Crystal & Case & Method & Peak of the defect's emission [eV] & Defect's classical barrier to capture [eV] \\
\hline
alpha-trisilicon tetranitride & cadmium atom occupying a silicon lattice site ($\mathrm{Cd_{Si}}$) & r²SCAN, against HSE06's band edges & 3.53 & 4.18 \\